Simulation summary

Nb$_3$VTe$_8$ (space group #187) / r2SCAN+rVV10 / magnetic moment: 3.67 μB/formula unit